Calculated properties

Crystal; Symmetry; Functional; Remark; Result
tetragonal Al2CoIr2NiTi2; P-4m2; r2SCAN meta-GGA; -; "elastic tensor component C11 353 GPa; elastic tensor component C12 97.1 GPa; elastic tensor component C13 178 GPa; elastic tensor component C33 272 GPa; elastic tensor component C44 128 GPa; elastic tensor component C66 47.3 GPa"
tetragonal AgGa2Mg; I4/mmm; r2SCAN meta-GGA; metallic, and in good metals electrons carry most of the heat; "bulk/shear modulus ratio 4.24; compressional wave velocity 3.69 km s⁻¹; speed of sound (transverse waves) 1.56 km s⁻¹; average sound velocity 1.77 km s⁻¹; Debye temperature 202 K; amorphous limit of the lattice thermal conductivity 0.56 W/m·K"